Simulation summary

Q: What does DFT-PBE give for BaZnNF in P4/nmm, No. 129?
A: The unit-cell volume (Z = 2) is 132.6 Å³ and the volume per atom is 16.58 Å³.

Q: What does DFT-r2SCAN give for ordered Cd$_{0.25}$Hg$_{0.5}$Zn$_{0.25}$Te in I$\bar{4}$, No. 82?
A: The unit-cell volume is 534.6 Å³, the number of atoms in the cell is 16 and the volume per atom is 33.41 Å³.

Task: estimate the r2SCAN+rVV10 result for Pb$_3$TeO$_4$I$_2$ in Amm2, No. 38.
Answer: unit-cell volume (Z = 2) 442.7 Å³

Q: What does DFT-r2SCAN give for GdCo$_2$Ni$_2$B$_4$ in Pmmn, No. 59?
A: The unit-cell volume (18 atoms) is 176.2 Å³.

Task: estimate the PET-MAD-S 1.6 (machine-learned potential) result for CdAlSiN$_3$ in P2$_1$, No. 4.
Answer: unit-cell volume 136.2 Å³ and number of atoms in the cell 12

Task: estimate the DFT-HSE06 result for Cs$_2$N$_3$Br in P4/mbm, No. 127.
Answer: unit-cell volume (Z = 2) 344.3 Å³

Q: What does MACE-MPA-0 (machine-learned potential) give for CsRbMg$_2$Bi$_2$ in P4mm, No. 99?
A: The unit-cell volume is 230.6 Å³, the number of formula units Z is 1 and the volume per atom is 38.44 Å³.

Q: What does DFT-r2SCAN give for Ni$_{12}$Ga$_3$Sn in P4/mmm, No. 123?
A: The unit-cell volume (Z = 1) is 183.2 Å³.

Task: estimate the PET-OMAD-S (machine-learned potential) result for Li$_4$SO in P4/mmm, No. 123.
Answer: unit-cell volume (Z = 1) 68.24 Å³

Task: estimate the DFT-PBEsol result for PbSiS2Se2 in C2.
Answer: unit-cell volume (Z = 2) 323.9 Å³

Task: estimate the HSE06+D3 result for C$_8$H$_8$OS$_2$ in P$\bar{1}$, No. 2.
Answer: unit-cell volume 401.8 Å³ and number of atoms in the cell 38

Q: What does MACE-MPA-0 (machine-learned potential) give for SrAuZnGa in R3m, No. 160?
A: The unit-cell volume (hexagonal axes, Z = 3) is 292.7 Å³.

Task: estimate the r2SCAN+U+rVV10 result for MnFeCl4 in R-3m.
Answer: unit-cell volume (hexagonal axes, 18 atoms) 399.4 Å³

Q: What does BLYP give for Pb2SSe in P4/mmm?
A: The unit-cell volume is 124.1 Å³, the number of formula units Z is 1 and the volume per atom is 31.03 Å³.

Task: estimate the DFT-r2SCAN result for YHfRhIr in F-43m.
Answer: unit-cell volume (Z = 4) 296.2 Å³

Task: estimate the DFT-r2SCAN result for Ag$_2$ZnSiTe$_4$ in I$\bar{4}$, No. 82.
Answer: unit-cell volume (Z = 2) 478.1 Å³